First-principles data

Crystal; Symmetry; Functional; Remark; Effective mass of electrons [m_0]
monoclinic O7 Rb6 Si2; P2₁/c, monoclinic; DFT-r2SCAN; -; 0.45
monoclinic Er₂Mo₃O₁₀(SeO₃)₂·H₂O; P2₁/m, monoclinic; DFT-r2SCAN; -; 2.00
orthorhombic Mg1 O5 V2; Cmcm, orthorhombic; r2SCAN+U; -; 5.70
triclinic C₇H₁₂ClCuN₅O₆; P1̄, triclinic; r2SCAN+rVV10; -; 41.00
rhombohedral ordered In₀.₅Ga₀.₅Se₀.₅Te₀.₅; R3m, rhombohedral; HSE06+D3(BJ); -; 0.11
rhombohedral rubidium beryllium fluoroborate; R3̄c, rhombohedral; DFT-r2SCAN; -; 0.56
triclinic Ac2 Mo1 O8 Sb1; P1̄, triclinic; r2SCAN+U; -; 6.70
rhombohedral ordered RbBa₀.₅Sr₀.₅I₃; R3, rhombohedral; DFT-PBEsol; -; 0.33
orthorhombic Cu2 Mn1 S4 Zr1; Fmm2, orthorhombic; DFT-HSE06; -; 0.65
rhombohedral Na4 Pu3 Rh1 S8; R3̄m, rhombohedral; DFT-r2SCAN; -; 0.60
Li3Mg2US6; C2/m; DFT-r2SCAN; -; 6.10
K4OBrI; I4mm; DFT-PBEsol; -; 0.36
cubic B14 Br2 Li10 O25; F23, cubic; DFT-r2SCAN; -; 1.90
BaMnSnF6; P3; r2SCAN+U; -; 0.89
monoclinic As2 Cr1 O7 Zn1; P2₁/c, monoclinic; r2SCAN+U; -; 0.39
monoclinic ordered Hf₀.₄Zr₀.₆Se₂; C2/m, monoclinic; TASK; doubtful; 0.56